DFT results

Within r2SCAN+SOC, p-type carriers in o-zirconium(IV) nitride is found to have a highest power factor normalised by the relaxation time at 300 K of 4.2 ×10¹⁰ W/(m K² s), a highest power factor normalised by the relaxation time at 600 K of 13 ×10¹⁰ W/(m K² s) and a highest power factor normalised by the relaxation time at 900 K of 22 ×10¹⁰ W/(m K² s).
Within r2SCAN+rVV10, SbN2F5 (Immm) is found to have a volume per atom of 16 Å^3/atom.
Cu2AuGe4 (C2/m) was studied in r2SCAN meta-GGA, where its CIELAB lightness L* equals 89, its CIE 1976 a* coordinate equals -1, its b* equals 0.00 and its CIELAB chroma equals 1.
Ga1 N2 Sc1 (P3m1, trigonal) was studied in r2SCAN meta-GGA, where its theoretical Eg (direct) equals 2.99 eV.
P-type carriers in Cu1 Nd1 O8 W2 (P1̄, triclinic) was studied in r2SCAN+SOC (remark: The undoped crystal's own electrons and holes change the coefficient by 10 μV/K or more up to 10¹⁸ per cm³ at 900 K, and the second set's often at heavier doping and lower temperature too. Those values hang on the gap, and on giving electrons and holes the same relaxation time. r2SCAN usually makes a gap too narrow. In the DFT code and without spin-orbit coupling, HSE06 gives these bands a gap of 2.52 eV), where its thermopower S with 1e+18 carriers/cm³ at 600 K equals 753 μV/K, its thermopower S with 1e+19 carriers/cm³ at 600 K equals 555 μV/K, its thermopower S with 1e+20 carriers/cm³ at 600 K equals 357 μV/K and its thermopower S with 1e+21 carriers/cm³ at 600 K equals 163 μV/K.
Pm-3m Ti3AlC(100) on Pnma BaCu2Se2(100) was studied in r2SCAN+rVV10 with HSE06 band edges (remark: this method failed a lab check: a barrier's change between two metals on one substrate), where its electron Schottky barrier equals 0.62 eV and its hole Schottky barrier equals 1.07 eV.
SrTiSn3 (P63/mmc) was studied in r2SCAN meta-GGA, where its magnetic moment per atom equals 0.0 μB/atom.
Within r2SCAN meta-GGA, Ba2PdAuAl6 (R-3m) is found to have a plasma energy of 3.13 eV, an RMS Fermi velocity of 6.08 ×10⁵ m/s, a figure of merit ρ0λ of 32.0 ×10⁻¹⁶ Ω m², a lowest free-carrier plasma energy of 3.12 eV, a Drude plasma energy (maximum over directions) of 3.14 eV and a resistivity–mean free path product along the best axis of 31.1 ×10⁻¹⁶ Ω m².
K2 S4 Tl1 U1 (P2/m, monoclinic) was studied in r2SCAN+rVV10, where its valence-band hole effective mass at an angle of 8° to c equals 0.53 mₑ, its effective mass of holes in the b direction equals 1.2 mₑ and its mh* (8° from a*) equals 4.7 mₑ.
SrSiTeO6 (P-6c2) was studied in r2SCAN meta-GGA, where its theoretical band gap equals 4.2 eV.
Mo1 W1 Zr1 (Imma, orthorhombic) was studied in r2SCAN meta-GGA, where its rigidity modulus equals 76 GPa and its Young's modulus equals 204 GPa.
Within r2SCAN meta-GGA, Ba1 Ga2 Pd2 Sc1 (P3̄m1, trigonal) is found to have a N(EF) of 0.70 per eV per atom.
Within r2SCAN meta-GGA, Ge1 Ru3 Ti2 (Cmmm, orthorhombic) is found to have an ε2^inter(3 eV) of 31 and an ε2^inter(5 eV) of 14.
Co1 Cu10 Pt1 (C2/m, monoclinic) (at p = 6 GPa) was studied in MACE-MPA-0 (machine-learned potential), where its lowest zone-center optical phonon frequency (negative if imaginary) equals 88.13 cm-1.
Hf2 Pd9 Pt1 (P4/mmm, tetragonal) was studied in r2SCAN meta-GGA, where its Hf 5d partial density of states at the Fermi level per eV per Hf atom equals 0.38, its Pd 4d partial density of states at the Fermi level per eV per Pd atom equals 0.32 and its Pt 5d partial density of states at the Fermi level per eV per Pt atom equals 1.38.
Y2VAu3 (R-3m) was studied in GGA-PBEsol, where its DOS near EF (about ±0.2 eV) equals 1.179 states/eV per atom, its spin polarization near EF equals 18.33 %, its GH equals 36.81 GPa, its E_VRH equals 99.13 GPa, its stiffness matrix element C11 equals 143.9 GPa and its stiffness matrix element C12 equals 85.89 GPa.